Calculated properties

| Crystal | Symmetry | System | Method | E_cleav [meV/Å^2] | Mean tensile surface stress (τ11 + τ22)/2 [N/m] |
|---|---|---|---|---|---|
| SnAu2F8 (01-1) surface | P-1, triclinic | outermost layer F, subsurface F and F | r²SCAN+rVV10 | 23.8 | 0.1 |
| Bi3Te4 (0001) surface | R-3m, rhombohedral | outermost layer Te, subsurface Bi | r²SCAN+rVV10 | 21.2 | 0.4 |
| MoMnTeO6 (001) surface | P2_12_12, orthorhombic | outermost layer 2 O, subsurface Mo | r²SCAN+U+rVV10 | 34.7 | 0.1 |
| ScPSe2S2 (001) surface | P-1, triclinic | outermost layer S, subsurface Se | r²SCAN+rVV10 | 15.4 | 0.0 |